Computed values

formula	symmetry	theory	density of states at the Fermi energy including spin-orbit interaction [per eV per atom]
Pd9PtSn2	P4/mmm	r2SCAN meta-GGA	0.66